Ni4GeSi3 (space group R3, #146) was studied in PBEsol, where its unit cell volume (hexagonal axes) equals 277.0 Å³ and its number of atoms in the cell equals 24. ZrPb2S5Se (space group P3m1, #156) was studied in HSE06+D3(BJ), where its unit cell volume equals 206.4 Å³ and its number of formula units Z equals 1. Within PET-OMat-S (machine-learned potential), Mg3HfTi2N6 (space group C2/m, #12) is found to have a unit cell volume (24 atoms) of 250.8 Å³. anti-CdI2-type CW2 was studied in MS0, where its unit cell volume equals 37.07 Å³ and its number of atoms in the cell equals 3. Within optB86b-vdW, TiTa4NbC6 (space group P3m1, #156) is found to have a unit cell volume (Z = 1) of 131.8 Å³ and a volume per atom of 10.98 Å³. Within PBE, CeMnO3 perovskite (space group Pnma, #62) is found to have a unit cell volume of 244.8 Å³ and a number of atoms in the cell of 20. rock-salt zirconium carbide (space group Fm-3m, #225) was studied in PBE, where its unit cell volume equals 104.3 Å³, its number of formula units Z equals 4 and its volume per atom equals 13.04 Å³. FeCoSi (space group Pnma, #62) was studied in PBEsol (remark: doubtful: the run may have ended in a false, metastable or unconverged electronic or spin state), where its unit cell volume (Z = 4) equals 125.5 Å³. GeSbSe3 (space group R-3) was studied in HSE06+D3(BJ), where its unit cell volume (hexagonal axes) equals 757.2 Å³ and its number of formula units Z equals 6. Within rev-vdW-DF2, phosphorus pentachloride (space group P-43m, #215) is found to have a unit cell volume of 178.1 Å³ and a number of formula units Z of 1. Ga5Al3N8 (space group P3m1, #156) was studied in r²SCAN, where its unit cell volume equals 176.2 Å³, its number of atoms in the cell equals 16 and its volume per atom equals 11.01 Å³. LaPt3Zn2 (space group P6/mmm) was studied in HSE06, where its unit cell volume (Z = 1) equals 108.4 Å³. NbRuSi (space group P-62m, #189) was studied in r²SCAN, where its unit cell volume equals 132.3 Å³, its number of atoms in the cell equals 9 and its volume per atom equals 14.70 Å³. Within r²SCAN+rVV10, Pt3Si2 (space group R-3m, #166) is found to have a unit cell volume (hexagonal axes, 30 atoms) of 481.8 Å³. Within SCAN, diamond-cubic germanium is found to have a unit cell volume of 183.4 Å³ and a number of atoms in the cell of 8. Within r²SCAN, CsZnScF6 (space group Imma, #74) is found to have a unit cell volume of 602.3 Å³ and a number of formula units Z of 4.